| formula | symmetry | method | RPA energy relative to competing phases [meV atom⁻¹] |
|---|---|---|---|
| Ti3Nb4WC8 | No. 166 | the RPA on the rivals' mixture (on r²SCAN's orbitals) | 37 |